{"formula": "YAg₂BiSe₄", "sg": "Imma", "xc": "r2SCAN+rVV10", "net moment [μB/formula unit]": 0.00}
{"formula": "CoGe₂ (cobalt digermanide)", "sg": "P6̄2m", "xc": "r2SCAN+rVV10", "remark": "another spin order may be lower", "magnetic moment [μB per formula unit]": 0.68}
{"formula": "MnRhCoGe", "sg": "F4̄3m", "xc": "LDA", "net magnetic moment [μB/formula unit]": 4.98}
{"formula": "Ni₂MnO₆", "sg": "P3̄1m", "xc": "r2SCAN+rVV10", "remark": "the magnetic order is undecided", "total spin moment [μB/formula unit]": 3.00}
{"formula": "NaMgIr4", "sg": "F-43m", "xc": "r2SCAN", "remark": "the magnetic order is undecided", "total magnetic moment per formula unit [μB]": 1.21}
{"formula": "Li₄Fe₄P₂SbAs", "sg": "I4mm", "xc": "PBEsol", "remark": "another spin order may be lower", "net moment per formula unit [μB]": 0.93}
{"formula": "Y3Fe5O12", "sg": "Ia-3d", "xc": "HSE06+D3", "total magnetic moment per formula unit [μB]": 5.0}
{"formula": "YFe₂GeC", "sg": "Cmcm", "xc": "r2SCAN", "total magnetic moment [μB/formula unit]": 0.00}
{"formula": "CoVTe₂", "sg": "P2₁/c", "xc": "r2SCAN+rVV10", "total spin moment per formula unit [μB]": 0.00}
{"formula": "Y₅Ru₁₉P₁₂", "sg": "P6̄2m", "xc": "r2SCAN", "total spin moment per formula unit [μB]": 0.00}
{"formula": "MgHg₂ZnSe₄", "sg": "I4̄", "xc": "r2SCAN+rVV10", "total spin moment [μB per formula unit]": 0.00}
{"formula": "Tb₅ZnS₄", "sg": "I4/m", "xc": "r2SCAN", "remark": "4f moments left out", "total magnetic moment [μB per formula unit]": 0.00}